DFT results

| formula | space group | method | result |
|---|---|---|---|
| tetragonal silver tetrachloroaluminate | I-4, No. 82 | r²SCAN+rVV10 | nearest neighbours (Al–Cl) 2.15 Å; nearest neighbours (Ag–Cl) 2.58 Å |
| trigonal ordered CaAs$_{0.5}$P$_{0.5}$ | P3m1, No. 156 | r²SCAN+rVV10 | nearest neighbours (As–P) 2.50 Å; nearest neighbours (Ca–P) 2.87 Å |